(311)-oriented Ti2NbTc surface [Fm-3m, No. 225]
functional: r2SCAN
surface energy: 2.1 J/m²

Y3Rh2Sb3 [Cmcm], (001) surface
functional: r2SCAN
surface energy: 0.8 J/m²

Ca3Sn2Te4 [R-3m], (10-17) surface
functional: r2SCAN
surface energy: 0.4 J/m²

Ba2BiNbO6 [Cmc21], (130) surface
functional: r2SCAN
surface energy: 0.4 J/m²

Ba5Nb2O10 [Cmc21], (110) surface, ending in half a plane of Ba4O2 over O
functional: r2SCAN
surface energy: 0.7 J/m²

Ba2CuNbO6 [Fm-3m], (111) surface
functional: r2SCAN
surface energy: 1.0 J/m²

(105)-oriented Ti4NbCo5 surface [P4/mmm, No. 123]
functional: r2SCAN
surface energy: 2.4 J/m²

Ca2YZn3 [P4/mmm], (110) surface, 10.1 Å film
functional: SCAN+rVV10
remark: doubtful: it includes the strain energy of another functional's geometry
surface energy: 1.0 J/m²

(100)-oriented HfFeGe surface [I4/mmm, No. 139], 5.6 Å thick film
functional: mBEEF
remark: doubtful: it includes the strain energy of another functional's geometry
surface energy: 2.3 J/m²

(100)-oriented TiNbSb surface [I4mm, No. 107], 7.0 Å thick film
functional: r2SCAN
surface energy: 1.9 J/m²

Ca3AlN [Pm-3m], (221) surface
functional: r2SCAN
surface energy: 0.7 J/m²

TaCo3Ga2 [P-3m1], (11-20) surface
functional: PBEsol
surface energy: 2.1 J/m²

(102)-oriented TmRuPO surface [P4/nmm, No. 129]
functional: r2SCAN
surface energy: 1.4 J/m²

PbSnTe2 [R-3m], (0001) surface, ending in half a plane of Pb over Te
functional: r2SCAN+rVV10
surface energy: 0.5 J/m²

(111)-oriented ScCoRhGa surface [F-43m, No. 216]
functional: r2SCAN
surface energy: 1.8 J/m²

InGa3N4 [P-43m], (111) surface
functional: r2SCAN+rVV10
remark: may be polar
surface energy: 2.3 J/m²